Computed values

At the r2SCAN+rVV10 level, Sc2Se5O13 (P-1) shows a n(Sc 3d) per atom summed over filled states of 1.1, a band center ε_3d − E_VBM of occupied Sc states of -3.39 eV, a n(Se 4p) per atom summed over filled states of 2.0, a band center ε_4p − E_VBM of occupied Se states of -4.98 eV, a n(O 2p) per atom summed over filled states of 4.8 and a band center ε_2p − E_VBM of occupied O states of -2.90 eV.
According to DFT-r2SCAN, NiSnY₂ (P2₁/m) has a n(Sn 5p) per atom summed over filled states of 3.3 and an occupied Sn 5p band center relative to the Fermi level of -2.24 eV.
According to DFT-r2SCAN, NiPd₁₄Sb (Amm2) has a n(Ni 3d) per atom summed over filled states of 8.7, an occupied Ni 3d band center relative to the Fermi level of -2.15 eV, a n(Pd 4d) per atom summed over filled states of 9.3, an occupied Pd 4d band center relative to the Fermi level of -2.56 eV, a n(Sb 5s) per atom summed over filled states of 1.5 and an occupied Sb 5s band center relative to the Fermi level of -10.45 eV.
At the DFT-r2SCAN level, GaPt₄Y₂Zn₃ (P-4m2) shows a n(Y 4d) per atom summed over filled states of 2.0, an occupied Y 4d band center relative to the Fermi level of -2.91 eV, a n(Pt 5d) per atom summed over filled states of 9.2, an occupied Pt 5d band center relative to the Fermi level of -3.52 eV, a n(Zn 3d) per atom summed over filled states of 9.9 and an occupied Zn 3d band center relative to the Fermi level of -7.43 eV.
According to r2SCAN+rVV10, K8HI4Cl3 (R-3m) has a n(K 3p) per atom summed over filled states of 6.0, a band center ε_3p − E_VBM of occupied K states of -12.96 eV, a n(H 1s) per atom summed over filled states of 1.6, a band center ε_1s − E_VBM of occupied H states of -0.06 eV, a n(I 5p) per atom summed over filled states of 5.7 and a band center ε_5p − E_VBM of occupied I states of -1.27 eV.
At the DFT-r2SCAN level, AsSc₆Sn₂ (P-62m) shows a n(As 4s) per atom summed over filled states of 1.6, an occupied As 4s band center relative to the Fermi level of -11.86 eV, a n(As 4p) per atom summed over filled states of 4.1 and an occupied As 4p band center relative to the Fermi level of -3.91 eV.
At the DFT-r2SCAN level, Ni5Cu3Zn3 (P1) shows a n(Ni 3d) per atom summed over filled states of 9.0, an occupied Ni 3d band center relative to the Fermi level of -1.63 eV, a n(Cu 3d) per atom summed over filled states of 9.8, an occupied Cu 3d band center relative to the Fermi level of -3.21 eV, a n(Zn 3d) per atom summed over filled states of 10 and an occupied Zn 3d band center relative to the Fermi level of -7.57 eV.
According to r2SCAN+rVV10, SrCdGeSe4 (Ama2) has a n(Cd 4d) per atom summed over filled states of 10, a band center ε_4d − E_VBM of occupied Cd states of -7.93 eV, a n(Ge 4s) per atom summed over filled states of 1.3, a band center ε_4s − E_VBM of occupied Ge states of -9.37 eV, a n(Ge 4p) per atom summed over filled states of 2.3 and a n(Se 4p) per atom summed over filled states of 4.8.
According to r2SCAN+rVV10, FrI2F (P4/mmm) has a n(I 5p) per atom summed over filled states of 5.0, a band center ε_5p − E_VBM of occupied I states of -1.81 eV, a n(F 2p) per atom summed over filled states of 5.7 and a band center ε_2p − E_VBM of occupied F states of -2.99 eV.
At the DFT-r2SCAN level, Sc4CoZn3 (P4/mmm) shows a n(Sc 3d) per atom summed over filled states of 2.1, an occupied Sc 3d band center relative to the Fermi level of -1.61 eV, a n(Co 3d) per atom summed over filled states of 7.8, an occupied Co 3d band center relative to the Fermi level of -1.99 eV, a n(Zn 3d) per atom summed over filled states of 9.9 and an occupied Zn 3d band center relative to the Fermi level of -7.22 eV.
According to r2SCAN+rVV10, Bi₂CsPb₂Rb (Imm2) has a n(Pb 6p) per atom summed over filled states of 2.5, a band center ε_6p − E_VBM of occupied Pb states of -1.75 eV, a n(Bi 6s) per atom summed over filled states of 1.8, a band center ε_6s − E_VBM of occupied Bi states of -10.50 eV, a n(Bi 6p) per atom summed over filled states of 3.4 and a band center ε_6p − E_VBM of occupied Bi states of -1.97 eV.
According to DFT-r2SCAN, Ir₂Mg₅Rh (Pbam) has a n(Rh 4d) per atom summed over filled states of 9.0, an occupied Rh 4d band center relative to the Fermi level of -2.17 eV, a n(Ir 5d) per atom summed over filled states of 8.7 and an occupied Ir 5d band center relative to the Fermi level of -2.30 eV.
At the DFT-r2SCAN level, CaPd6Sn (P-6m2) shows a n(Pd 4d) per atom summed over filled states of 9.5, an occupied Pd 4d band center relative to the Fermi level of -2.48 eV, a n(Sn 5s) per atom summed over filled states of 1.4, an occupied Sn 5s band center relative to the Fermi level of -7.91 eV, a n(Sn 5p) per atom summed over filled states of 2.5 and an occupied Sn 5p band center relative to the Fermi level of -3.95 eV.
According to r2SCAN+rVV10, CsI₄KNa₂ (P2/m) has a n(Cs 5p) per atom summed over filled states of 6.0, a band center ε_5p − E_VBM of occupied Cs states of -6.98 eV, a n(K 3p) per atom summed over filled states of 6.0, a band center ε_3p − E_VBM of occupied K states of -12.68 eV, a n(I 5p) per atom summed over filled states of 5.7 and a band center ε_5p − E_VBM of occupied I states of -0.73 eV.
At the DFT-r2SCAN level, ScNiGa (Pnma) shows a n(Sc 3d) per atom summed over filled states of 1.8, an occupied Sc 3d band center relative to the Fermi level of -2.05 eV, a n(Ni 3d) per atom summed over filled states of 8.9, an occupied Ni 3d band center relative to the Fermi level of -2.04 eV, a n(Ga 4s) per atom summed over filled states of 1.3 and an occupied Ga 4s band center relative to the Fermi level of -6.84 eV.
According to DFT-r2SCAN, Au₄BiLa₂Sn (P-3m1) has a n(Bi 6p) per atom summed over filled states of 3.6 and an occupied Bi 6p band center relative to the Fermi level of -2.74 eV.
At the DFT-r2SCAN level, eta-carbide CFe₆Mo₆ shows a n(Mo 4d) per atom summed over filled states of 5.2, an occupied Mo 4d band center relative to the Fermi level of -2.68 eV, a n(Fe 3d) per atom summed over filled states of 6.7, an occupied Fe 3d band center relative to the Fermi level of -2.79 eV, a n(C 2p) per atom summed over filled states of 3.2 and an occupied C 2p band center relative to the Fermi level of -4.98 eV.
At the DFT-r2SCAN level, I₂O₆Pb₃Se₂ (C2/c) shows a n(Pb 6s) per atom summed over filled states of 1.9, a band center ε_6s − E_VBM of occupied Pb states of -5.94 eV, a n(Pb 6p) per atom summed over filled states of 1.1, a band center ε_6p − E_VBM of occupied Pb states of -3.15 eV, a n(Se 4p) per atom summed over filled states of 2.1 and a band center ε_4p − E_VBM of occupied Se states of -5.05 eV.
At the r2SCAN+rVV10 level, C₂₀H₂₂N₂O (P1) shows a n(N 2p) per atom summed over filled states of 3.5 and a band center ε_2p − E_VBM of occupied N states of -5.20 eV.
At the r2SCAN+rVV10 level, BaBiSr (F-43m) shows a n(Ba 5p) per atom summed over filled states of 6.0, an occupied Ba 5p band center relative to the Fermi level of -14.78 eV, a n(Bi 6s) per atom summed over filled states of 1.8, an occupied Bi 6s band center relative to the Fermi level of -10.96 eV, a n(Bi 6p) per atom summed over filled states of 4.8 and an occupied Bi 6p band center relative to the Fermi level of -2.52 eV.
According to DFT-r2SCAN, Zr6IrIn (R-3) has a n(In 5p) per atom summed over filled states of 2.5 and an occupied In 5p band center relative to the Fermi level of -2.27 eV.
According to DFT-r2SCAN, HfLi₂N₂O₂Zr (P4/mmm) has a n(Hf 5d) per atom summed over filled states of 1.9, a band center ε_5d − E_VBM of occupied Hf states of -3.08 eV, a n(Zr 4d) per atom summed over filled states of 2.0, a band center ε_4d − E_VBM of occupied Zr states of -3.10 eV, a n(O 2p) per atom summed over filled states of 5.1 and a band center ε_2p − E_VBM of occupied O states of -2.58 eV.
At the DFT-r2SCAN level, Yb(NH2)2 (I41/amd) shows a n(Yb 5d) per atom summed over filled states of 0.9, an occupied Yb 5d band center relative to the Fermi level of -6.14 eV, a n(Yb 4f) per atom summed over filled states of 13.8, an occupied Yb 4f band center relative to the Fermi level of -0.30 eV, a n(N 2p) per atom summed over filled states of 4.3 and an occupied N 2p band center relative to the Fermi level of -6.71 eV.
According to r2SCAN+rVV10, C11H11BrO2 (P-1) has a n(C 2p) per atom summed over filled states of 2.8, a band center ε_2p − E_VBM of occupied C states of -4.76 eV, a n(H 1s) per atom summed over filled states of 0.7, a band center ε_1s − E_VBM of occupied H states of -5.54 eV, a n(O 2p) per atom summed over filled states of 4.4 and a band center ε_2p − E_VBM of occupied O states of -3.72 eV.